Calculated properties

Formula & Space group & Theory & Result \\
\hline
CdHg$_4$Zn$_3$Se$_8$ & #160 & HSE06 & volume of the unit cell (hexagonal axes) 1295 Å³; number of formula units Z 3; volume per atom 26.98 Å³ \\
Hg$_2$Ge$_2$P$_3$As & #5 & HSE06 & volume of the conventional unit cell 368.9 Å³; number of formula units Z 2 \\
KGaS3 & Cmc21 & r2SCAN & unit cell volume 530.7 Å³; number of atoms in the cell 20 \\
Mo$_4$SeTe$_7$ & #6 & PBE+D3(BJ) & unit cell volume 284.4 Å³; number of formula units Z 1 \\
ScNi & #221 & r2SCAN & volume of the conventional unit cell 31.18 Å³; number of formula units Z 1 \\
MgZnGeO4 & Imma & HSE06 & unit-cell volume 285.3 Å³; number of formula units Z 4 \\
PdSn$_4$ & #68 & PBEsol & cell volume 470.5 Å³; number of formula units Z 4 \\
NaInO2 & R-3m & vdW-DF-cx & unit cell volume (hexagonal axes, 12 atoms) 150.5 Å³ \\